We ran PBEsol on Ga5PAs2Sb2 (space group Imm2) and found that its volume of the conventional unit cell (20 atoms) is 487.0 Å³ and its volume per atom is 24.35 Å³.

When Ni4Zn3 (space group I4/mmm) is calculated with r2SCAN, the volume of the conventional unit cell is 162.2 Å³ and the number of formula units Z is 2.

We ran MACE-MPA-0 (machine-learned potential) on MgZnO2 (space group Ima2) and found that its volume of the conventional unit cell is 393.0 Å³ and its number of formula units Z is 8.

We ran LDA on Ag3Pd (space group Pm-3m) and found that its volume of the conventional unit cell (4 atoms) is 62.05 Å³.

We ran r2SCAN+rVV10 on MnFeO3(OH) (space group Pm) and found that its volume of the conventional unit cell (7 atoms) is 59.64 Å³.

We ran r2SCAN+rVV10 on In3Nb2O4 (space group R-3m) and found that its volume of the conventional unit cell (hexagonal axes) is 402.0 Å³ and its number of atoms in the cell is 27.

We ran PBE on Fe2CoPt (space group Immm) and found that its volume of the conventional unit cell is 102.6 Å³ and its number of formula units Z is 2.

When AlGaSSe2 (space group Pmm2) is calculated with PBEsol, the volume of the conventional unit cell (Z = 4) is 542.1 Å³ and the volume per atom is 27.11 Å³.

We ran Stillinger-Weber (force field) on CdHgSSe (space group I-4m2) and found that its volume of the conventional unit cell (32 atoms) is 845.1 Å³ and its volume per atom is 26.41 Å³.

We ran HSE06 on PdBr4 (space group I41md) (remark: doubtful: it relaxed to a cell whose proportions differ from the given one's by over 8%) and found that its volume of the conventional unit cell (Z = 4) is 572.4 Å³.

We ran PBE on LaIr3Si2 (space group Imma) and found that its volume of the conventional unit cell (24 atoms) is 405.4 Å³.

We ran r2SCAN+rVV10 on BaSrZr3O8 (space group Cm) and found that its volume of the conventional unit cell is 411.9 Å³ and its number of atoms in the cell is 26.

We ran r2SCAN on Ti2NbAl5 (space group I4/mmm) and found that its volume of the conventional unit cell (16 atoms) is 253.9 Å³.

When Li3AcBi2 (space group P-3m1) is calculated with PBEsol, the volume of the conventional unit cell is 150.5 Å³ and the number of atoms in the cell is 6.

We ran r2SCAN on ZnAl2SiN4 (space group I-42m) and found that its volume of the conventional unit cell (16 atoms) is 165.1 Å³ and its volume per atom is 10.32 Å³.

We ran rSCAN on AgI3 (space group R-3m) and found that its volume of the conventional unit cell (hexagonal axes, 12 atoms) is 481.2 Å³.

We ran r2SCAN on Fr2ZnCdSb2 (space group Amm2) and found that its volume of the conventional unit cell is 481.7 Å³ and its number of atoms in the cell is 12.

When YLuTa2O8 (space group C2) is calculated with PBEsol, the volume of the conventional unit cell (Z = 2) is 285.3 Å³.

We ran PET-OMat-S (machine-learned potential) on Bi-IV (space group Cmce) and found that its volume of the conventional unit cell (16 atoms) is 517.8 Å³.

When Sc2CoIrO6 (space group C2/m) is calculated with PBE, the volume of the conventional unit cell is 211.9 Å³ and the number of formula units Z is 2.

We ran optB88-vdW on Ca2PdGa3Al4 (space group P-4m2) and found that its volume of the conventional unit cell is 199.6 Å³, its number of formula units Z is 1 and its volume per atom is 19.96 Å³.

We ran LDA on half-Heusler LiAlSn (space group F-43m) and found that its volume of the conventional unit cell is 252.0 Å³ and its number of formula units Z is 4.

When Ga3AlTeSe3 (space group P3m1) is calculated with rev-vdW-DF2, the volume of the conventional unit cell (16 atoms) is 422.8 Å³ and the volume per atom is 26.43 Å³.

When RbGe3As3 (space group Pnma) is calculated with r2SCAN+rVV10, the volume of the conventional unit cell is 730.8 Å³ and the number of atoms in the cell is 28.

When Ag2CdSiSe4 (space group I-42m) is calculated with r2SCAN+rVV10, the volume of the conventional unit cell is 404.6 Å³ and the number of formula units Z is 2.

We ran MS0 on neptunium trichloride (NpCl3) (space group P63/m) (remark: doubtful: the run may have ended in a false, metastable or unconverged electronic or spin state) and found that its volume of the conventional unit cell is 200.6 Å³ and its number of atoms in the cell is 8.

When InGa4PAs4 (space group Cm) is calculated with PET-OMAD-S (machine-learned potential), the volume of the conventional unit cell (20 atoms) is 463.7 Å³.

We ran r2SCAN on Y2RhGa3 (space group P63/mmc) and found that its volume of the conventional unit cell is 224.0 Å³, its number of formula units Z is 2 and its volume per atom is 18.67 Å³.

When Ca2PdAu (space group Fm-3m) is calculated with r2SCAN, the volume of the conventional unit cell is 360.4 Å³ and the number of atoms in the cell is 16.

When PbZn3Se2Te2 (space group Amm2) is calculated with vdW-DF3-opt1, the volume of the conventional unit cell (Z = 2) is 442.9 Å³.

When V5RuGa2 (space group P-4m2) is calculated with HSE06, the volume of the conventional unit cell (8 atoms) is 105.2 Å³.

When Pb4STeSe2 (space group P4/mmm) is calculated with GFN1-xTB (tight binding), the volume of the conventional unit cell (8 atoms) is 211.1 Å³.